[r²SCAN] Ce₂Ir₃Be (space group R3̄m, rhombohedral): mean interband ε″ (800–2500 nm) = 49
[r²SCAN] Y₅Ru₃ (space group I4/mcm, tetragonal): mean interband ε″ (800–2500 nm) = 42
[r²SCAN] Sr₂CaMg₃Sn₄ (space group P4̄m2, tetragonal): mean interband ε″ (800–2500 nm) = 9.3
[r²SCAN] BaCuAuGe2 (space group I-4m2): mean interband ε″ (800–2500 nm) = 13
[r²SCAN] CrCoIr₂ (space group Pmm2, orthorhombic): mean interband ε″ (800–2500 nm) = 53
[r²SCAN] Y3Mg3PdGe2 (space group P-62m): mean interband ε″ (800–2500 nm) = 23
[r²SCAN] Pd₃Pt₅ (space group P4/mmm, tetragonal): mean interband ε″ (800–2500 nm) = 53
[r²SCAN] Pr₂MoC₂ (space group P4₂/mnm, tetragonal): mean interband ε″ (800–2500 nm) = 33
[r²SCAN] TiW (space group P2₁/m, monoclinic): mean interband ε″ (800–2500 nm) = 44
[r²SCAN] Er₂Ni₁₂As₇ (space group P6̄, hexagonal): mean interband ε″ (800–2500 nm) = 40
[r²SCAN] InTaS₂ (space group P6̄m2, hexagonal): mean interband ε″ (800–2500 nm) = 26
[r²SCAN] Sr₄SnBi (space group P4/mmm, tetragonal): mean interband ε″ (800–2500 nm) = 0.85
[r²SCAN] Pd₅Cu₄Ag (space group P4/mmm, tetragonal): mean interband ε″ (800–2500 nm) = 25